Crystal, Symmetry, Method, Result
Mg3MnN3, P63/mmc, r2SCAN meta-GGA, largest spin moment within a sphere 1.59 μB
BaSrIn2Ge2, P-3m1, r2SCAN meta-GGA, permittivity at 633 nm (ε1) 7.7; permittivity at 633 nm (ε2) 15